Simulation summary

## Sc3InN4 (Cmmm), neutral N vacancy (site 1 of 4), 32-atom cell, from the pure elements
SevenNet-l3i5 (machine-learned potential) results
formation enthalpy: 2.23 eV

## CeYbS3 (Cmcm)
DFT-r2SCAN results
n(S 3p) per atom summed over filled states: 4.6
normalized first moment of the occupied S 3p projected density of states about EF: -2.51 eV

## Ir₃Zn₂ (No. 166)
DFT-r2SCAN results
shear elastic modulus: 109 GPa
elastic modulus (E): 287 GPa
Poisson ratio (ν): 0.31
density: 16.9 g/cm^3
bulk modulus: 256 GPa
universal anisotropy index A^U: 0.96

## CsKRb2Mg4Bi4 (I4mm), on the lattice of CsKRb2Mg4Sb4
DFT-r2SCAN results
lowest optical phonon frequency at Γ (imaginary shown as negative): 51.75 1/cm